Computed values

We ran DFT-r2SCAN on Ga4SbP3 [P63mc] and found that its unit-cell volume is 354.4 Å³ and its number of atoms in the cell is 16.